When MgSiN2 [R3m] is calculated with PET-OMat-S (machine-learned potential), the unit cell volume (hexagonal axes) is 132.9 Å³ and the number of atoms in the cell is 12.
We ran r2SCAN meta-GGA on Nb2Se4Ta3 [Cm] and found that its unit cell volume (Z = 2) is 335.9 Å³ and its volume per atom is 18.66 Å³.
When CoMoTeO6 [P21212] is calculated with r2SCAN+U+rVV10, the volume of the conventional unit cell is 231.1 Å³ and the number of formula units Z is 2.
When Ba2Se4Si [P2_1/m] is calculated with r2SCAN+D3(BJ)-ATM, the unit cell volume is 422.4 Å³ and the number of formula units Z is 2.
We ran r2SCAN+U on MgO8V4 [P-1] and found that its cell volume (13 atoms) is 144.0 Å³ and its volume per atom is 11.08 Å³.
We ran DFT (PBEsol) on V6MoFe [Cmmm] and found that its volume of the conventional unit cell (16 atoms) is 205.1 Å³.
When galena (PbS) [Fm-3m] is calculated with MACE-MPA-0 (machine-learned potential), the unit cell volume (8 atoms) is 218.1 Å³.
We ran DFT (PBEsol) on I4MgRb2 [I4/mmm] and found that its cell volume is 594.7 Å³ and its number of formula units Z is 2.
When ordered Sc0.5Al0.5N [P-4m2] is calculated with SCAN, the unit cell volume is 49.38 Å³ and the number of atoms in the cell is 4.
When Fe13Ge3 [Pm-3m] is calculated with r2SCAN meta-GGA, the volume of the conventional unit cell is 192.6 Å³ and the number of formula units Z is 1.
We ran BLYP on La2S5Zr [Pnma] and found that its conventional cell volume (Z = 4) is 759.0 Å³.
When 3C-SiC [F-43m] is calculated with PET-MAD-S 1.6+D3(BJ) (machine-learned potential), the unit-cell volume is 81.89 Å³ and the number of atoms in the cell is 8.
When SnSHCl [R3m] is calculated with r2SCAN+D3(BJ), the conventional cell volume (hexagonal axes, 12 atoms) is 212.7 Å³.
When Hg4MgSe4Te [I-4m2] is calculated with MACE-MPA-0 (machine-learned potential), the volume of the unit cell is 627.7 Å³ and the number of atoms in the cell is 20.
We ran r2SCAN+rVV10 on Hg2Cd3Cl10 [R-3m] and found that its unit cell volume (hexagonal axes, 45 atoms) is 1123 Å³.
When YRe4Si2 [P42/mnm] is calculated with r2SCAN meta-GGA, the volume of the conventional unit cell is 223.4 Å³ and the number of atoms in the cell is 14.
We ran DFT (PBEsol) on Co2NiSi6 [Immm] and found that its unit cell volume (18 atoms) is 226.5 Å³.
We ran DFT (PBEsol) on HfSe2 [I-42d] and found that its volume of the unit cell (12 atoms) is 368.8 Å³.
When Al2B5Sb7 [I-4m2] is calculated with DFT (PBEsol), the volume of the unit cell is 582.3 Å³, the number of formula units Z is 2 and the volume per atom is 20.80 Å³.
We ran DFT (PBEsol) on Au4In3Sn3 [P2/c] and found that its volume of the conventional unit cell (Z = 2) is 466.8 Å³.
We ran SevenNet-l3i5 (machine-learned potential) on ordered Sn0.25Ge0.75O2 [Immm] and found that its conventional cell volume is 251.2 Å³ and its number of atoms in the cell is 24.
When AsGaInP [Cm] is calculated with PET-OMat-S (machine-learned potential), the unit-cell volume (16 atoms) is 402.3 Å³.
We ran HSE06+D3(BJ) on S6TiVZr [Cm] and found that its unit cell volume is 337.5 Å³ and its number of atoms in the cell is 18.
We ran PET-OMat-S (machine-learned potential) on TiAgCuSn [F-43m] and found that its cell volume (16 atoms) is 276.1 Å³ and its volume per atom is 17.26 Å³.
When Ba2OTe [P4/nmm] is calculated with r2SCAN+rVV10, the volume of the conventional unit cell is 253.7 Å³ and the number of atoms in the cell is 8.
We ran r2SCAN meta-GGA on BrC8Sc6Ta3 [P-31m] and found that its unit cell volume (18 atoms) is 228.4 Å³ and its volume per atom is 12.69 Å³.
We ran DFT (PBEsol) on Ba2H6Pd [Cmce] and found that its unit cell volume is 497.7 Å³, its number of atoms in the cell is 36 and its volume per atom is 13.82 Å³.
When RuS2Sr [R-3m] is calculated with r2SCAN meta-GGA, the unit cell volume (hexagonal axes) is 226.7 Å³ and the number of formula units Z is 3.
We ran r2SCAN+rVV10 on Th2TlC2Te2 [C2/m] and found that its unit cell volume (14 atoms) is 367.8 Å³.
When Ca3SbN [P63/mmc] is calculated with r2SCAN meta-GGA, the unit-cell volume is 467.6 Å³, the number of atoms in the cell is 20 and the volume per atom is 23.38 Å³.
When As4Mn5 [Cmc2_1] is calculated with r2SCAN meta-GGA, the cell volume is 622.1 Å³, the number of atoms in the cell is 36 and the volume per atom is 17.28 Å³.
When Al4As3In2N3 [P3m1] is calculated with DFT (PBEsol), the unit-cell volume (Z = 1) is 212.3 Å³.